Computed values

LiAlSiTe4 (space group I-4); DFT-HSE06; theoretical energy band gap: 2.06 eV
tetragonal yttrium tin telluride YSnTe (space group P4/nmm); r²SCAN+rVV10; number of electrons in occupied 5p states per Te atom: 4.5; centroid of the occupied Te 5p PDOS (EF = 0): -2.66 eV
cubic zinc beryllium selenide Zn3BeSe4 (space group P-43m), Zn antisite on the Se site; DD-RSH-CAM; E(2-/-) - E_VBM: 3.41 eV; E_CBM - E(2-/-): 0.19 eV
GaAs1−xSbx (x = 0.125)/AlxGa1−xAs (x = 0.375), coherently strained to (001)-oriented Al0.375Ga0.625As; HSE06 + spin-orbit coupling; conduction-band offset (Al0.375Ga0.625As minus GaAs0.875Sb0.125): 0.325 eV; valence-band offset (GaAs0.875Sb0.125 minus Al0.375Ga0.625As): 0.430 eV; theoretical band gap of GaAs0.875Sb0.125: 1.052 eV; theoretical band gap of Al0.375Ga0.625As: 1.807 eV
monoclinic lanthanum aluminum telluride LaAlTe3 (space group C2/m); r²SCAN+rVV10 shifted to the HSE06 gap; theoretical absorption threshold measured from the band-gap energy: 0.70 eV; threshold energy for direct absorption of 10 per micrometer: 2.57 eV; 589 nm absorption coefficient due to k-conserving transitions: 1.6 per μm; limiting efficiency of a 0.5-micrometre-thick solar cell based on the direct absorption spectrum: 15.1 %
rhombohedral rubidium sodium lanthanum bromide RbNa2LaBr6 (space group R3); r²SCAN+rVV10; E(VB) − E(VB−1): 0.00 eV
tetragonal ordered CaMgGe0.5Si0.5 (space group P4mm), free holes; r²SCAN + spin-orbit coupling (remark: The undoped crystal's own electrons and holes change the coefficient by 10 μV/K or more up to 10¹⁸ per cm³ at 300 K, up to 10¹⁹ at 600 K and up to 10²⁰ at 900 K, and the second set's often at heavier doping and lower temperature too. Those values hang on the gap, and on giving electrons and holes the same relaxation time. r2SCAN usually makes a gap too narrow. HSE06 gives these bands a gap of 0.45 eV); 600 K Seebeck coefficient when doped to 1e+18 carriers per cubic centimeter: 79 uV/K; 600 K Seebeck coefficient when doped to 1e+19 carriers per cubic centimeter: 238 uV/K; 600 K Seebeck coefficient when doped to 1e+20 carriers per cubic centimeter: 237 uV/K; 600 K Seebeck coefficient when doped to 1e+21 carriers per cubic centimeter: 66 uV/K
rhombohedral cadmium nickel fluoride CdNiF6 (space group R-3); r²SCAN+U; E_hull: 0.0 meV atom⁻¹; crystallographic density Dx: 4.83 g/cm³
monoclinic cesium cerium uranium sulfide Cs2Ce2US6 (space group C2/m); r²SCAN+rVV10; formation energy per atom: -2.03 eV per atom
HfNF (space group P21/c); DFT-r2SCAN; elastic stiffness constant C11: 266 GPa; elastic stiffness constant C12: 82.6 GPa; elastic stiffness constant C13: 110 GPa; elastic stiffness constant C22: 338 GPa; elastic stiffness constant C23: 62.0 GPa; elastic stiffness constant C33: 362 GPa
Cs4LaAc3Se8 (space group R-3m); r²SCAN+rVV10; number of electrons in occupied 5f states per Ac atom: 0.4; Ac 5f-band center vs. VBM (occupied states): -1.79 eV; number of electrons in occupied 4p states per Se atom: 4.8; Se 4p-band center vs. VBM (occupied states): -0.87 eV
C7H13EuN2O12 (space group P-1); r²SCAN+rVV10; saturation magnetisation μ_0M_s: 0.22 T
Ge7Si3 (space group R3m), +1.6% biaxial strain in the (11-20) plane; DFT-r2SCAN; ΔE vs. the undeformed cell: 6.384 meV atom⁻¹; mean biaxial stress (tension positive): 2.847 GPa
BaPd2Ge (space group R-3m), (10-10) surface, 12.6 Å film; DFT-r2SCAN; average nearest-neighbor distance ⟨dNN⟩: 2.693 angstrom; geometric slab thickness excluding atomic radii: 11.26 angstrom; smallest interatomic separation: 2.453 angstrom
Ti3Bi (space group P21/m); DFT-r2SCAN; shear modulus: 43.3 GPa; modulus of elasticity: 114 GPa; ν: 0.31; crystallographic density Dx: 7.74 g/cm³; modulus of hydrostatic compression: 100 GPa; universal anisotropy: 1.7
monoclinic nickel palladium fluoride Ni2PdF8 (space group C2/m); r²SCAN+U; electric field gradient Vzz at Ni: 3.38 ×10²¹ V/m²; quadrupole asymmetry parameter for nickel: 0.84; magnitude of the Ni quadrupole coupling constant: 13.3 MHz; max. NQR freq. (Ni): 7.37 MHz
Li2Mn(SO4)2 (space group P21/c), (100) surface, ending in O (out of SO) over S (out of SO) and O; r²SCAN+U; energy of filled surface states above the top of the valence band: 0.70 eV; tensile surface stress τ averaged over in-plane directions: -0.4 N/m
PdCrSe4 (space group C2/m); r²SCAN+rVV10; largest on-site spin moment (sphere-integrated): 2.72 μB
cubic ordered Mg0.25Zn0.75Se (space group P-43m), vacancy on the Mg sublattice; r²SCAN with HSE06 band edges (remark: further charges may be stable); E(2-/-) - E_VBM: 1.27 eV; E_CBM - E(2-/-): 1.36 eV
monoclinic Ca7NbSi4O17F (space group Pc), vacancy on the Ca sublattice, site 2a at 0 0.12 0, in the growth that favours it most; r²SCAN with HSE06 band edges; formation energy at the VBM for charge state +1: 2.82 eV; formation energy at the VBM for charge state -1: 4.54 eV; formation energy at the VBM for charge state -2: 6.71 eV
monoclinic intermetallic Pd4Cu2Au5 (space group C2/m); DFT-r2SCAN; ρλ along the worst axis: 14.8 ×10⁻¹⁶ Ω m²
hcp gold; DFT (LDA); DOS near EF (about ±0.2 eV): 0.296 states/eV per atom; mean magnitude of the group velocity on the Fermi surface: 12.95 10⁵ m/s
NiFeN (space group P4/mmm); r²SCAN + spin-orbit coupling; m_orb(N) for M ∥ c: 0.001 μB; orbital moment of N for a-axis magnetisation: 0.002 μB
orthorhombic BaSi6N8 (space group Imm2), vacancy on the Si sublattice, site 4d at 0 0.37 0.48; r²SCAN with HSE06 band edges; E(3-/2-) - E_VBM: 2.92 eV; E_CBM - E(3-/2-): 1.60 eV; E(4-/3-) - E_VBM: 4.22 eV; E_CBM - E(4-/3-): 0.29 eV
tetragonal intermetallic LiCu8 (space group I4/mmm); DFT-HSE06; theoretical energy band gap: 0.00 eV
CuCrTiS4 (space group Cm); DFT-r2SCAN; net spin moment: 0.00 μB/atom
melilite-type Ca2ZnSi2O7, free holes; r²SCAN + spin-orbit coupling; 900 K Seebeck coefficient when doped to 1e+18 carriers per cubic centimeter: 791 uV/K; 900 K Seebeck coefficient when doped to 1e+19 carriers per cubic centimeter: 592 uV/K; 900 K Seebeck coefficient when doped to 1e+20 carriers per cubic centimeter: 394 uV/K; 900 K Seebeck coefficient when doped to 1e+21 carriers per cubic centimeter: 200 uV/K
tetragonal zirconium antimonide Zr3Sb (space group I-4); DFT-r2SCAN; density of states at the Fermi energy including spin-orbit interaction: 0.60 per eV per atom
orthorhombic intermetallic La3RuAu (space group Pnma); DFT-r2SCAN; mean La Bader volume: 26.0 Å3; mean Ru Bader volume: 30.1 Å3; mean Au Bader volume: 36.6 Å3
tetragonal SbAlO2S (space group P4mm); MACE-MPA-0 (machine-learned potential); formation energy per atom: -1.69 eV per atom
η-AuSn4 (space group Ccce); DFT-r2SCAN; formation energy per atom: 0.03 eV per atom [measured: AuSn4 (phase not stated): formation enthalpy = -9.25 kcal/mol (298.15 K)]
Au(001) on an YAlO3(100) substrate; r²SCAN+rVV10 with HSE06 band edges; barrier height ΦBn: 3.78 eV